Computed values

We ran PET-OMAD-S (machine-learned potential) on ZrO2 (zirconia) (#62) and found that its conventional cell volume is 251.0 Å³ and its number of formula units Z is 4.

We ran r2SCAN+rVV10 on MgSO3·5H2O (#1) and found that its unit cell volume (20 atoms) is 176.4 Å³.

We ran r2SCAN on Cu3NbTe2S2 (#35) and found that its cell volume (Z = 2) is 375.8 Å³.

When Au (Fm-3m) is calculated with PW91, the unit cell volume is 72.89 Å³ and the number of atoms in the cell is 4.

When YTi3Pt (#129) is calculated with optB86b-vdW, the unit cell volume is 191.4 Å³ and the number of formula units Z is 2.

When MgPdCd (Pnma) is calculated with r2SCAN, the volume of the conventional unit cell is 211.0 Å³ and the number of formula units Z is 4.

When Cs2PbSnI6 (#123) is calculated with SevenNet-l3i5 (machine-learned potential), the unit cell volume (10 atoms) is 509.7 Å³.

When β-osmium tetraphosphide is calculated with r2SCAN, the unit cell volume (15 atoms) is 235.1 Å³.

When CaZn2GaAl (Imm2) is calculated with LDA, the conventional cell volume (Z = 2) is 178.0 Å³ and the volume per atom is 17.80 Å³.

We ran PBEsol on MgZr2In (#139) and found that its unit-cell volume (8 atoms) is 168.9 Å³.

We ran r2SCAN on Ta5Nb4Pt (#123) and found that its conventional cell volume is 177.1 Å³ and its number of atoms in the cell is 10.

We ran r2SCAN on RbLiSe (P4/nmm) and found that its cell volume (Z = 2) is 159.3 Å³.

We ran LDA on TaWIr3Cu (#160) and found that its unit cell volume (hexagonal axes, Z = 3) is 262.6 Å³ and its volume per atom is 14.59 Å³.

We ran r2SCAN+rVV10 on K2BeZnP2 (#187) and found that its volume of the unit cell (Z = 1) is 134.2 Å³.

When HCdOBr (#186) is calculated with PBE, the volume of the unit cell is 139.8 Å³ and the number of atoms in the cell is 8.

When CoPtAl2 (#123) is calculated with PBE, the volume of the conventional unit cell is 52.90 Å³, the number of atoms in the cell is 4 and the volume per atom is 13.23 Å³.

When Au3AsSeS2 (#8) is calculated with rev-vdW-DF2, the conventional cell volume is 317.2 Å³, the number of formula units Z is 2 and the volume per atom is 22.65 Å³.

When MoSi5C6 (#156) is calculated with r2SCAN, the unit cell volume is 129.1 Å³ and the number of atoms in the cell is 12.

When Ag16In15OsTe24Se8 (P1) is calculated with r2SCAN+rVV10, the volume of the unit cell (Z = 1) is 2020 Å³.

We ran r2SCAN on MnNi4Zn (#2) and found that its volume of the conventional unit cell (Z = 2) is 136.7 Å³ and its volume per atom is 11.39 Å³.

We ran LDA on RuRh (Pmma) and found that its cell volume is 52.88 Å³, its number of atoms in the cell is 4 and its volume per atom is 13.22 Å³.

We ran r2SCAN on Cs2Li3GaO4 (#72) and found that its volume of the unit cell is 594.4 Å³, its number of atoms in the cell is 40 and its volume per atom is 14.86 Å³.

When Sc2Se2S (#70) is calculated with r2SCAN+rVV10, the cell volume V (80 atoms) is 1827 Å³.

When Cd2HgS3 (#36) is calculated with HSE06, the unit cell volume is 617.7 Å³ and the number of formula units Z is 4.